Q: What does revPBE+D3 give for vacancy-ordered double perovskite Cs2SnBr6 [Fm-3m]?
A: The volume of the unit cell (36 atoms) is 1326 Å³.

Task: estimate the HSE06+D3 result for TeSbCl [P3m1].
Answer: volume of the unit cell 94.67 Å³ and number of formula units Z 1

Q: What does r2SCAN give for Pt4Si [Cmmm]?
A: The volume of the unit cell is 779.5 Å³ and the number of atoms in the cell is 50.

Q: What does r²SCAN+rVV10 give for sulvanite-type Cu3TaSe4 [P-43m]?
A: The volume of the unit cell (8 atoms) is 177.0 Å³.

Q: What does GFN1-xTB (tight binding) give for Cu?
A: The volume of the unit cell is 55.87 Å³ and the number of atoms in the cell is 4.

Task: estimate the PBE0 result for Ru2TiGe [Fm-3m].
Answer: volume of the unit cell (Z = 4) 217.4 Å³

Task: estimate the PBEsol result for Ba3Sr [P4/mmm].
Answer: volume of the unit cell 225.8 Å³ and number of formula units Z 1

Q: What does r2SCAN give for Sr5Ca2 [C2/m]?
A: The volume of the unit cell is 736.4 Å³ and the number of atoms in the cell is 14.

Q: What does PET-OMAD-S (machine-learned potential) give for In5P3As2 [I-4m2]?
A: The volume of the unit cell (20 atoms) is 530.1 Å³.

Q: What does vdW-DF2 give for Li3Bi [Immm]?
A: The volume of the unit cell is 162.4 Å³, the number of formula units Z is 2 and the volume per atom is 20.30 Å³.

Task: estimate the r2SCAN result for Zr2TaW2C5 [P3m1].
Answer: volume of the unit cell 114.4 Å³ and number of formula units Z 1

Q: What does r2SCAN give for Ca3AsBr3 [Pm-3m]?
A: The volume of the unit cell (Z = 1) is 208.4 Å³.

Task: estimate the r2SCAN result for SrFe2O4 [P2_1].
Answer: volume of the unit cell 411.0 Å³ and number of atoms in the cell 28

Q: What does r2SCAN give for LiGdCl4 [I41/a]?
A: The volume of the unit cell (Z = 4) is 551.8 Å³.

Task: estimate the HSE06+D3(BJ) result for C4Br2F6Te [C2/c].
Answer: volume of the unit cell (Z = 4) 967.3 Å³

Q: What does r2SCAN give for RhPdBe2 [Fm-3m]?
A: The volume of the unit cell is 172.2 Å³ and the number of formula units Z is 4.

Task: estimate the PET-OMat-S+D3(BJ) (machine-learned potential) result for Cs2NaSbClF5 [I4mm].
Answer: volume of the unit cell 426.4 Å³ and number of atoms in the cell 20

Q: What does LDA give for CaPbPt3O8 [R3m]?
A: The volume of the unit cell (hexagonal axes) is 525.2 Å³ and the number of atoms in the cell is 39.

Task: estimate the rMS-RPBEl result for Ti4NiCu3 [P4mm].
Answer: volume of the unit cell (Z = 1) 112.4 Å³

Task: estimate the HSE06 result for La2GaTe [Cmcm].
Answer: volume of the unit cell 501.5 Å³ and number of formula units Z 4

Q: What does PBEsol give for Mg4Ge4Te3SSe4 [P1]?
A: The volume of the unit cell (16 atoms) is 366.2 Å³.

Q: What does HSE06 give for Mg2ScSbN4 [Pmn2_1]?
A: The volume of the unit cell (16 atoms) is 217.8 Å³.

Task: estimate the N12 result for Ba2Ga3Sn [Pmm2].
Answer: volume of the unit cell 176.3 Å³ and number of atoms in the cell 6

Q: What does revPBE give for double perovskite Ba2CoWO6?
A: The volume of the unit cell (40 atoms) is 556.0 Å³.